Calculated properties

Crystal & Symmetry & Theory & Result \\
\hline
iron mercury thiocyanate & I-4 & r²SCAN & mean phonon frequency ⟨ω⟩ for Hg atoms 54 cm^-1; mean phonon frequency ⟨ω⟩ for Fe atoms 205 cm^-1; mean phonon frequency ⟨ω⟩ for C atoms 744 cm^-1; mean phonon frequency ⟨ω⟩ for N atoms 556 cm^-1; mean phonon frequency ⟨ω⟩ for S atoms 240 cm^-1 \\
Ag2CuSbS4 & I-42m & r²SCAN & mean phonon frequency ⟨ω⟩ for Ag atoms 67 cm^-1; mean phonon frequency ⟨ω⟩ for Cu atoms 111 cm^-1; mean phonon frequency ⟨ω⟩ for Sb atoms 144 cm^-1; mean phonon frequency ⟨ω⟩ for S atoms 234 cm^-1 \\
double perovskite Ba2ErSbO6 & - & r²SCAN & mean phonon frequency ⟨ω⟩ for Ba atoms 100 cm^-1; mean phonon frequency ⟨ω⟩ for Er atoms 153 cm^-1; mean phonon frequency ⟨ω⟩ for Sb atoms 251 cm^-1; mean phonon frequency ⟨ω⟩ for O atoms 390 cm^-1 \\
scandium digermanide & Cmcm & r²SCAN & mean phonon frequency ⟨ω⟩ for Sc atoms 208 cm^-1; mean phonon frequency ⟨ω⟩ for Ge atoms 144 cm^-1 \\
MgMnInO4 & P4122 & r²SCAN+U & mean phonon frequency ⟨ω⟩ for Mg atoms 322 cm^-1; mean phonon frequency ⟨ω⟩ for Mn atoms 279 cm^-1; mean phonon frequency ⟨ω⟩ for In atoms 177 cm^-1; mean phonon frequency ⟨ω⟩ for O atoms 430 cm^-1 \\
Mg2SeBr2 & R-3m & r²SCAN+rVV10 & mean phonon frequency ⟨ω⟩ for Mg atoms 215 cm^-1; mean phonon frequency ⟨ω⟩ for Se atoms 138 cm^-1; mean phonon frequency ⟨ω⟩ for Br atoms 111 cm^-1 \\
BiMgCo3O8 & R-3m & r²SCAN+U & mean phonon frequency ⟨ω⟩ for Bi atoms 138 cm^-1; mean phonon frequency ⟨ω⟩ for Mg atoms 326 cm^-1; mean phonon frequency ⟨ω⟩ for Co atoms 360 cm^-1; mean phonon frequency ⟨ω⟩ for O atoms 498 cm^-1 \\
VWO4 & P-1 & r²SCAN+U & mean phonon frequency ⟨ω⟩ for V atoms 287 cm^-1; mean phonon frequency ⟨ω⟩ for W atoms 183 cm^-1; mean phonon frequency ⟨ω⟩ for O atoms 460 cm^-1 \\
Ag3F4 & P63/m & r²SCAN & mean phonon frequency ⟨ω⟩ for Ag atoms 98 cm^-1; mean phonon frequency ⟨ω⟩ for F atoms 189 cm^-1 \\
BaNiNpO6 & C2 & r²SCAN+U & mean phonon frequency ⟨ω⟩ for Ba atoms 91 cm^-1; mean phonon frequency ⟨ω⟩ for Ni atoms 265 cm^-1; mean phonon frequency ⟨ω⟩ for Np atoms 166 cm^-1; mean phonon frequency ⟨ω⟩ for O atoms 384 cm^-1 \\
Pd2B & Pnnm & r²SCAN & mean phonon frequency ⟨ω⟩ for Pd atoms 139 cm^-1; mean phonon frequency ⟨ω⟩ for B atoms 508 cm^-1 \\
Ni2O(SO4) & C2/m & r²SCAN+U & mean phonon frequency ⟨ω⟩ for Ni atoms 213 cm^-1; mean phonon frequency ⟨ω⟩ for S atoms 684 cm^-1; mean phonon frequency ⟨ω⟩ for O atoms 508 cm^-1 \\
Ba2NbWN5 & Cmc21 & r²SCAN & mean phonon frequency ⟨ω⟩ for Ba atoms 104 cm^-1; mean phonon frequency ⟨ω⟩ for Nb atoms 221 cm^-1; mean phonon frequency ⟨ω⟩ for W atoms 191 cm^-1; mean phonon frequency ⟨ω⟩ for N atoms 485 cm^-1 \\
MgSnTeO6 & P-31c & r²SCAN & mean phonon frequency ⟨ω⟩ for Mg atoms 248 cm^-1; mean phonon frequency ⟨ω⟩ for Sn atoms 212 cm^-1; mean phonon frequency ⟨ω⟩ for Te atoms 261 cm^-1; mean phonon frequency ⟨ω⟩ for O atoms 482 cm^-1 \\
Sr2SnO2S2 & C2/m & r²SCAN & mean phonon frequency ⟨ω⟩ for Sr atoms 131 cm^-1; mean phonon frequency ⟨ω⟩ for Sn atoms 157 cm^-1; mean phonon frequency ⟨ω⟩ for O atoms 410 cm^-1; mean phonon frequency ⟨ω⟩ for S atoms 200 cm^-1 \\
Mn7F16 & R-3 & r²SCAN+U & mean phonon frequency ⟨ω⟩ for Mn atoms 222 cm^-1; mean phonon frequency ⟨ω⟩ for F atoms 269 cm^-1 \\
Cd4SeS3 & R3m & r²SCAN+rVV10 & mean phonon frequency ⟨ω⟩ for Cd atoms 99 cm^-1; mean phonon frequency ⟨ω⟩ for Se atoms 154 cm^-1; mean phonon frequency ⟨ω⟩ for S atoms 248 cm^-1 \\
ordered Ba0.25Ca0.75Se & P4/mmm & r²SCAN+rVV10 & mean phonon frequency ⟨ω⟩ for Ba atoms 109 cm^-1; mean phonon frequency ⟨ω⟩ for Ca atoms 154 cm^-1; mean phonon frequency ⟨ω⟩ for Se atoms 119 cm^-1 \\
Al2CO & I-42d & r²SCAN & mean phonon frequency ⟨ω⟩ for Al atoms 384 cm^-1; mean phonon frequency ⟨ω⟩ for C atoms 700 cm^-1; mean phonon frequency ⟨ω⟩ for O atoms 434 cm^-1 \\
Sr2P7Br & P213 & r²SCAN & mean phonon frequency ⟨ω⟩ for Sr atoms 90 cm^-1; mean phonon frequency ⟨ω⟩ for P atoms 286 cm^-1; mean phonon frequency ⟨ω⟩ for Br atoms 70 cm^-1 \\
MgCdTeSe & R3m & r²SCAN+rVV10 & mean phonon frequency ⟨ω⟩ for Mg atoms 222 cm^-1; mean phonon frequency ⟨ω⟩ for Cd atoms 102 cm^-1; mean phonon frequency ⟨ω⟩ for Te atoms 110 cm^-1; mean phonon frequency ⟨ω⟩ for Se atoms 130 cm^-1 \\
Fr2SrV4O12 & P4/mmm & r²SCAN+U & mean phonon frequency ⟨ω⟩ for Fr atoms 53 cm^-1; mean phonon frequency ⟨ω⟩ for Sr atoms 117 cm^-1; mean phonon frequency ⟨ω⟩ for V atoms 414 cm^-1; mean phonon frequency ⟨ω⟩ for O atoms 409 cm^-1 \\
Ba3NbAs3O & Pnma & r²SCAN+rVV10 & mean phonon frequency ⟨ω⟩ for Ba atoms 87 cm^-1; mean phonon frequency ⟨ω⟩ for Nb atoms 225 cm^-1; mean phonon frequency ⟨ω⟩ for As atoms 137 cm^-1; mean phonon frequency ⟨ω⟩ for O atoms 395 cm^-1 \\
orthorhombic perovskite NdRhO3 & - & r²SCAN & mean phonon frequency ⟨ω⟩ for Nd atoms 140 cm^-1; mean phonon frequency ⟨ω⟩ for Rh atoms 237 cm^-1; mean phonon frequency ⟨ω⟩ for O atoms 428 cm^-1 \\